We ran r²SCAN on triclinic Ga2Zn3CdAg2S8 [P1] and found that its vibrational entropy at 50 K is 75 J/(mol K), its vibrational entropy at 100 K is 190 J/(mol K), its vibrational entropy at 200 K is 382 J/(mol K), its vibrational entropy at 298 K is 522 J/(mol K), its vibrational entropy at 600 K is 786 J/(mol K) and its vibrational entropy at 1000 K is 987 J/(mol K).
When tetragonal MnNiMg6O8 [P4/mmm] is calculated with r²SCAN+U, the vibrational entropy at 50 K is 3 J/(mol K), the vibrational entropy at 100 K is 32 J/(mol K), the vibrational entropy at 200 K is 139 J/(mol K), the vibrational entropy at 298 K is 246 J/(mol K), the vibrational entropy at 600 K is 488 J/(mol K) and the vibrational entropy at 1000 K is 682 J/(mol K).
We ran r²SCAN on cubic Ti8CN7 [Fm-3m] and found that its vibrational entropy at 50 K is 3 J/(mol K), its vibrational entropy at 100 K is 32 J/(mol K), its vibrational entropy at 200 K is 131 J/(mol K), its vibrational entropy at 298 K is 232 J/(mol K), its vibrational entropy at 600 K is 466 J/(mol K) and its vibrational entropy at 1000 K is 659 J/(mol K).
We ran r²SCAN on AgAlP2S6 [Fdd2] and found that its vibrational entropy at 50 K is 42 J/(mol K), its vibrational entropy at 100 K is 101 J/(mol K), its vibrational entropy at 200 K is 205 J/(mol K), its vibrational entropy at 298 K is 284 J/(mol K), its vibrational entropy at 600 K is 442 J/(mol K) and its vibrational entropy at 1000 K is 566 J/(mol K).
When ZnBeTe2 [P-4m2] is calculated with r²SCAN+rVV10, the vibrational entropy at 50 K is 18.8 J/(mol K), the vibrational entropy at 100 K is 50.4 J/(mol K), the vibrational entropy at 200 K is 99.2 J/(mol K), the vibrational entropy at 298 K is 133.6 J/(mol K), the vibrational entropy at 600 K is 199.6 J/(mol K) and the vibrational entropy at 1000 K is 249.6 J/(mol K).
We ran r²SCAN+rVV10 on monoclinic Ca5GeSe6 [C2/m] and found that its vibrational entropy at 50 K is 48 J/(mol K), its vibrational entropy at 100 K is 157 J/(mol K), its vibrational entropy at 200 K is 326 J/(mol K), its vibrational entropy at 298 K is 438 J/(mol K), its vibrational entropy at 600 K is 642 J/(mol K) and its vibrational entropy at 1000 K is 794 J/(mol K).
When Ba5P2O2 [Fmmm] is calculated with r²SCAN+rVV10, the vibrational entropy at 50 K is 70.2 J/(mol K), the vibrational entropy at 100 K is 159.3 J/(mol K), the vibrational entropy at 200 K is 285.3 J/(mol K), the vibrational entropy at 298 K is 368.1 J/(mol K), the vibrational entropy at 600 K is 520.2 J/(mol K) and the vibrational entropy at 1000 K is 633.6 J/(mol K).
We ran r²SCAN on NiRuSe4 [P21/c] and found that its vibrational entropy at 50 K is 10.8 J/(mol K), its vibrational entropy at 100 K is 51.0 J/(mol K), its vibrational entropy at 200 K is 127.8 J/(mol K), its vibrational entropy at 298 K is 181.2 J/(mol K), its vibrational entropy at 600 K is 282.0 J/(mol K) and its vibrational entropy at 1000 K is 358.2 J/(mol K).
When monoclinic LiYO2 [P21/c] is calculated with r²SCAN, the vibrational entropy at 50 K is 3.2 J/(mol K), the vibrational entropy at 100 K is 14.8 J/(mol K), the vibrational entropy at 200 K is 46.0 J/(mol K), the vibrational entropy at 298 K is 74.0 J/(mol K), the vibrational entropy at 600 K is 134.8 J/(mol K) and the vibrational entropy at 1000 K is 183.6 J/(mol K).
We ran r²SCAN on monoclinic K3NpO6 [P21/c] and found that its vibrational entropy at 50 K is 31 J/(mol K), its vibrational entropy at 100 K is 92 J/(mol K), its vibrational entropy at 200 K is 198 J/(mol K), its vibrational entropy at 298 K is 276 J/(mol K), its vibrational entropy at 600 K is 433 J/(mol K) and its vibrational entropy at 1000 K is 556 J/(mol K).
We ran r²SCAN+U on LiNbO3-type SnMnO3 and found that its vibrational entropy at 50 K is 4.5 J/(mol K), its vibrational entropy at 100 K is 22.0 J/(mol K), its vibrational entropy at 200 K is 63.0 J/(mol K), its vibrational entropy at 298 K is 98.5 J/(mol K), its vibrational entropy at 600 K is 174.5 J/(mol K) and its vibrational entropy at 1000 K is 235.5 J/(mol K).
We ran r²SCAN+U on BaSr7MnTi7O24 [R3m] and found that its vibrational entropy at 50 K is 52 J/(mol K), its vibrational entropy at 100 K is 220 J/(mol K), its vibrational entropy at 200 K is 572 J/(mol K), its vibrational entropy at 298 K is 864 J/(mol K), its vibrational entropy at 600 K is 1480 J/(mol K) and its vibrational entropy at 1000 K is 1968 J/(mol K).
We ran r²SCAN+U on monoclinic BaCaVO9P2 [P21/c] and found that its vibrational entropy at 50 K is 21 J/(mol K), its vibrational entropy at 100 K is 71 J/(mol K), its vibrational entropy at 200 K is 174 J/(mol K), its vibrational entropy at 298 K is 259 J/(mol K), its vibrational entropy at 600 K is 452 J/(mol K) and its vibrational entropy at 1000 K is 616 J/(mol K).
When KFe2Se3 [Cmcm] is calculated with r²SCAN, the vibrational entropy at 50 K is 45.0 J/(mol K), the vibrational entropy at 100 K is 102.0 J/(mol K), the vibrational entropy at 200 K is 184.8 J/(mol K), the vibrational entropy at 298 K is 240.0 J/(mol K), the vibrational entropy at 600 K is 341.4 J/(mol K) and the vibrational entropy at 1000 K is 417.6 J/(mol K).
When Rh [Fm-3m] is calculated with r²SCAN, the vibrational entropy at 50 K is 1.8 J/(mol K), the vibrational entropy at 100 K is 8.9 J/(mol K), the vibrational entropy at 200 K is 22.1 J/(mol K), the vibrational entropy at 298 K is 31.2 J/(mol K), the vibrational entropy at 600 K is 48.1 J/(mol K) and the vibrational entropy at 1000 K is 60.7 J/(mol K). As measured, it has a standard entropy of 31.5 J/(mol K) (298 K).
When monoclinic (VO)2F4·3H2O [C2/c] is calculated with r²SCAN+U+rVV10, the vibrational entropy at 50 K is 17 J/(mol K), the vibrational entropy at 100 K is 63 J/(mol K), the vibrational entropy at 200 K is 168 J/(mol K), the vibrational entropy at 298 K is 257 J/(mol K), the vibrational entropy at 600 K is 459 J/(mol K) and the vibrational entropy at 1000 K is 634 J/(mol K).